{"compound": "melt-quenched amorphous Si33.33O66.67", "system": "chlorine incorporated on the oxygen site (Cl_O)", "method": "HSE06", "remark": "this method failed its lab check; a learned potential made the glass; HSE06 spreads holes too much in silica", "standard deviation of the (0/-1) charge transition level above the VBM across sites [eV]": 0.78, "standard deviation of the (+1/-1) charge transition level above the VBM across sites [eV]": 0.34}